First-principles data

We ran HSE06 on Mn3O4F2 (C2/m) and found that its theoretical smallest direct gap is 2.00 eV.